First-principles data

Ca5Si2N6 in C2/m, H at an interstitial site (H_i), at the allowed chemical potentials that minimize its formation energy by r²SCAN with HSE06 band edges -> formation energy in the +1 charge state with the Fermi level at the valence band maximum -0.71 eV, formation energy in the -1 charge state with the Fermi level at the valence band maximum 3.28 eV
Cs2Cu(CO3)2 in C2/m by r2SCAN -> electron effective mass 2.80 m_0
Tl2HfBr5Cl in I4mm by r²SCAN+rVV10 -> energy above the hull (EAH) 10 meV atom⁻¹, cohesive energy of the solid 3.67 eV atom⁻¹, mass per unit volume 6.16 g/cm^3, formation energy with SOC -1.386 eV atom⁻¹
BaBi2Ta2O9 in Cmc21 by r2SCAN -> Ta 5d electron count per atom (filled states) 2.4, barycentre of the filled part of the Ta 5d band referenced to the valence band edge Ev -3.59 eV, O 2p electron count per atom (filled states) 5.0, barycentre of the filled part of the O 2p band referenced to the valence band edge Ev -2.20 eV
SrGaPO in P63mc, holes by HSE06 + SOC -> Seebeck coefficient S at T = 900 K and doping concentration 1e+18 cm⁻³ 676 μV K⁻¹, Seebeck coefficient S at T = 900 K and doping concentration 1e+19 cm⁻³ 478 μV K⁻¹, Seebeck coefficient S at T = 900 K and doping concentration 1e+20 cm⁻³ 285 μV K⁻¹, Seebeck coefficient S at T = 900 K and doping concentration 1e+21 cm⁻³ 108 μV K⁻¹
BaLaIn2Sn2 in P-3m1 by r2SCAN -> partial DOS of Ba 5d states at EF per eV and Ba atom 0.44, partial DOS of La 5d states at EF per eV and La atom 0.56, partial DOS of La 4f states at EF per eV and La atom 0.077, partial DOS of In 5s states at EF per eV and In atom 0.066, partial DOS of In 5p states at EF per eV and In atom 0.23, partial DOS of Sn 5s states at EF per eV and Sn atom 0.007
reidite-type HfSiO4, conduction electrons by HSE06 + SOC -> maximum power factor divided by relaxation time at 300 K 21 ×10¹⁰ W/(m K² s), maximum power factor divided by relaxation time at 600 K 24 ×10¹⁰ W/(m K² s), maximum power factor divided by relaxation time at 900 K 24 ×10¹⁰ W/(m K² s)
CrNbN2 in Cm by MACE-MPA-0 (machine-learned potential) -> volume 10 A^3/atom
sodalite-type Mg4P6N12S, Tb substituting for Mg (Tb_Mg) by r²SCAN with HSE06 band edges -> E_ZPL (hole capture, initial charge 0) 5.27 eV, Franck-Condon shift dFC for capture of a hole by a center of charge 0 1.06 eV, average phonon energy ⟨ħω⟩ for hole trapping at a defect of charge 0 53 meV, lower-bound Huang-Rhys factor for capture of a hole by the defect with charge 0 20.1, classical activation barrier to radiationless hole capture at a centre of charge 0 4.18 eV, emission peak energy for radiative hole capture in charge state 0 4.21 eV
Ca2LaZn6 in P6/mmm by r2SCAN -> ρ × λ (worst axis) 17.2 ×10⁻¹⁶ Ω m²
CaMo2O4 in Fd-3m, (311) surface, ending in O (out of 3 O) over Mo, from the bulk band edges by HSE06 -> surface electron affinity 1.4 eV
Sc2CrIr5B2 in P4/mbm by r2SCAN -> Sc 3d electron count per atom (filled states) 1.8, Sc 3d-band center vs. EF (occupied states) -3.28 eV, Cr 3d electron count per atom (filled states) 4.9, Cr 3d-band center vs. EF (occupied states) -2.36 eV, Ir 5d electron count per atom (filled states) 7.9, Ir 5d-band center vs. EF (occupied states) -3.84 eV
amorphous Ta-La-Hf-O (cation ratio Ta:La:Hf = 57:33:10) by r²SCAN with HSE06's shift (remark: a learned potential made the glass) -> calculated Tauc optical gap 5.076 eV, refractive index (633 nm) 2.055
Rb3HfS3 in C2/m by r²SCAN+rVV10 -> energy above the hull (EAH) 56 meV atom⁻¹, cohesive energy of the solid 4.13 eV atom⁻¹, mass per unit volume 3.85 g/cm^3, formation energy with SOC -1.496 eV atom⁻¹
ZrBr2Cl in Amm2 by r²SCAN+D3(BJ) -> lattice constant a 6.164 angstrom, lattice parameter b 11.44 angstrom, lattice parameter c 6.718 angstrom
Yb3Pt3TlPb2 in Amm2 by r2SCAN -> formation enthalpy -0.9 eV atom⁻¹